Calculations on ScGaSi in C2/m, No. 12 with r²SCAN yield an energy above hull of 47 meV/atom, a cohesive energy of 4.41 eV/atom, a states at Fermi level of 0.28 per eV per atom, an unenhanced Sommerfeld coefficient of 1.95 mJ/(mol K²) and a density of 4.67 g/cm³. Calculations on Mn₄ZnGaN₂ in P-6m2, No. 187 with r²SCAN yield an energy above hull of 31 meV/atom, a cohesive energy of 3.75 eV/atom, a states at Fermi level of 0.46 per eV per atom, an unenhanced Sommerfeld coefficient of 8.64 mJ/(mol K²) and a density of 6.69 g/cm³. Calculations on HfMnCo₂ in P4/mmm, No. 123 with r²SCAN yield an energy above hull of 8 meV/atom, a cohesive energy of 5.09 eV/atom, a states at Fermi level of 0.19 per eV per atom, an unenhanced Sommerfeld coefficient of 1.76 mJ/(mol K²), a density of 10.6 g/cm³ and a formation energy with spin-orbit coupling of -0.337 eV/atom. With r²SCAN, we obtain for La₃NiAl₄ in Pmmn, No. 59 an energy above hull of 86 meV/atom, a cohesive energy of 4.30 eV/atom, a states at Fermi level of 0.64 per eV per atom, an unenhanced Sommerfeld coefficient of 12.08 mJ/(mol K²) and a density of 4.95 g/cm³. Calculations on SrLaPd₄Ge₄ in P4/mmm, No. 123 with r²SCAN yield an energy above hull of 4 meV/atom, a cohesive energy of 4.57 eV/atom, a states at Fermi level of 0.50 per eV per atom, an unenhanced Sommerfeld coefficient of 11.8 mJ/(mol K²) and a density of 7.96 g/cm³. Calculations on Ba₃Al₅ in P6₃/mmc, No. 194 with r²SCAN yield an energy above hull of 4 meV/atom, a cohesive energy of 3.30 eV/atom, a states at Fermi level of 0.42 per eV per atom, an unenhanced Sommerfeld coefficient of 7.84 mJ/(mol K²) and a density of 3.87 g/cm³. With r²SCAN, we obtain for YRhIr₂Ga₄ in R-3m, No. 166 an energy above hull of 84 meV/atom, a cohesive energy of 5.08 eV/atom, a states at Fermi level of 0.34 per eV per atom, an unenhanced Sommerfeld coefficient of 6.40 mJ/(mol K²), a density of 10.88 g/cm³ and a formation energy with spin-orbit coupling of -0.674 eV/atom. Calculations on RuS in P4/nmm, No. 129 with r²SCAN+rVV10 yield an energy above hull of 147 meV/atom, a cohesive energy of 5.29 eV/atom, a states at Fermi level of 0.29 per eV per atom, an unenhanced Sommerfeld coefficient of 1.36 mJ/(mol K²) and a density of 6.17 g/cm³.